Calculated properties

According to r²SCAN, AuFeCaP (P4/nmm, #129) has a density of states at the Fermi level with spin-orbit coupling of 0.35 per eV per atom.
At the r²SCAN level, InCuRhHf (F4̄3m, #216) shows a density of states at the Fermi level with spin-orbit coupling of 0.55 per eV per atom.
According to r²SCAN, Pd2AuGa (P4/mmm) has a density of states at the Fermi level with spin-orbit coupling of 0.30 per eV per atom.
According to r²SCAN, SnPd₄Sb₃ (Imm2, #44) has a density of states at the Fermi level with spin-orbit coupling of 0.37 per eV per atom.
According to r²SCAN, W₆VTa₅ (Immm, #71) has a density of states at the Fermi level with spin-orbit coupling of 0.80 per eV per atom and an E_coh (SOC) of 7.38 eV atom⁻¹.
At the r²SCAN level, TaSc₈ (I4/mmm, #139) shows a density of states at the Fermi level with spin-orbit coupling of 1.15 per eV per atom and an E_coh (SOC) of 4.28 eV atom⁻¹.
At the r²SCAN level, GaAu₂Mg₈ (C2/m, #12) shows a density of states at the Fermi level with spin-orbit coupling of 0.30 per eV per atom.
According to r²SCAN+rVV10, Y₅Te₈ (C2/m, #12) has a density of states at the Fermi level with spin-orbit coupling of 0.29 per eV per atom.
At the r²SCAN+rVV10 level, TaCrSe₄ (P2/m, #10) shows a density of states at the Fermi level with spin-orbit coupling of 0.14 per eV per atom.
At the r²SCAN level, Pt₂LaB (P6₂22, #180) shows a density of states at the Fermi level with spin-orbit coupling of 0.26 per eV per atom and an E_coh (SOC) of 6.06 eV atom⁻¹.
According to r²SCAN, Li4Pt (I4/m) has a density of states at the Fermi level with spin-orbit coupling of 0.27 per eV per atom and an E_coh (SOC) of 2.62 eV atom⁻¹.
According to r²SCAN, ScOsGe2 (Pbam) has a density of states at the Fermi level with spin-orbit coupling of 0.36 per eV per atom.
According to r²SCAN, Ga₄Au₃Ca₂ (Cmce, #64) has a density of states at the Fermi level with spin-orbit coupling of 0.40 per eV per atom.
At the r²SCAN level, Pt₂MgB (P6₂22, #180) shows a density of states at the Fermi level with spin-orbit coupling of 0.40 per eV per atom and an E_coh (SOC) of 5.09 eV atom⁻¹.
At the r²SCAN level, Co₄MoTa (F4̄3m, #216) shows a density of states at the Fermi level with spin-orbit coupling of 0.73 per eV per atom.
According to r²SCAN, VCrMnIr (F-43m) has a density of states at the Fermi level with spin-orbit coupling of 0.62 per eV per atom and an E_coh (SOC) of 4.77 eV atom⁻¹.
At the r²SCAN level, Ga₃Au₄Sr₂Si (P4̄m2, #115) shows a density of states at the Fermi level with spin-orbit coupling of 0.38 per eV per atom.
At the r²SCAN level, Pd₃Ir₂ (R3̄m, #166) shows a density of states at the Fermi level with spin-orbit coupling of 1.26 per eV per atom.
According to r²SCAN, Ta₄C₂N (R3̄m, #166) has a density of states at the Fermi level with spin-orbit coupling of 0.28 per eV per atom and an E_coh (SOC) of 7.97 eV atom⁻¹.
According to r²SCAN+rVV10, AlY₂Te (Cmcm, #63) has a density of states at the Fermi level with spin-orbit coupling of 0.60 per eV per atom.
At the r²SCAN level, AuCa₃Sr (Pm3̄m, #221) shows a density of states at the Fermi level with spin-orbit coupling of 0.61 per eV per atom.
According to r²SCAN, In₂AuSrGe (I4mm, #107) has a density of states at the Fermi level with spin-orbit coupling of 0.22 per eV per atom.
At the r²SCAN+rVV10 level, Sn₄AgSe₈ (R3̄m, #166) shows a density of states at the Fermi level with spin-orbit coupling of 0.16 per eV per atom.
According to r²SCAN, Sn₂ZnPd₄Ca (R3̄m, #166) has a density of states at the Fermi level with spin-orbit coupling of 0.38 per eV per atom.